Simulation summary

With MACE-MPA-0 (machine-learned potential), we obtain for Pb5Au2O8 in I4/mmm, No. 139 (remark: without LO-TO splitting) a highest optical phonon frequency at Γ of 466 cm^-1.

Calculations on Na3BiSe4 in Cmmm with DFT (PBEsol) (remark: without LO-TO splitting) yield a highest optical phonon frequency at Γ of 196 cm^-1.

With r2SCAN meta-GGA, we obtain for CsInSe2 in I-4m2, No. 119 (remark: without LO-TO splitting) a highest optical phonon frequency at Γ of 217 cm^-1.

Calculations on CuGePSe in R3m with PET-OMat-S (machine-learned potential) (remark: without LO-TO splitting) yield a highest optical phonon frequency at Γ of 345 cm^-1.

With r2SCAN meta-GGA, we obtain for Ag4P2S7 in C2/c, No. 15 (remark: without LO-TO splitting) a highest optical phonon frequency at Γ of 571 cm^-1.

Calculations on V3Cu2 in I4/mmm, No. 139 with r2SCAN meta-GGA (remark: without LO-TO splitting) yield a highest optical phonon frequency at Γ of 316 cm^-1.

With r2SCAN+D3(BJ), we obtain for C10H4F3NO2S in P21/c (at 4 GPa) (remark: without LO-TO splitting) a highest optical phonon frequency at Γ of 3322 cm^-1.

Calculations on CuHg2GaS4 in I-4, No. 82 with r2SCAN meta-GGA (remark: without LO-TO splitting) yield a highest optical phonon frequency at Γ of 339 cm^-1.